Calculated properties

Crystal; Space group; Functional; Result
3C-SiC; F-43m; r2SCANh; "unit cell volume 82.24 Å³; number of atoms in the cell 8"
ordered Ba0.5Sr0.5TiO3; R3m; r2SCAN; cell volume (hexagonal axes, 30 atoms) 374.7 Å³
As2 O4 Zn1; P21/c; r2SCAN+D4; conventional cell volume (28 atoms) 397.9 Å³
Re2Be; I4/mcm; revTPSS; conventional cell volume (Z = 4) 142.9 Å³